Computed values

- In5AlP4As2 (P3m1), +2.4% biaxial (0001) strain at constant perpendicular cell length: PET-MAD-S 1.6 (machine-learned potential) lowest q = 0 optical phonon frequency ν_opt (minus sign if imaginary) 33.49 cm^-1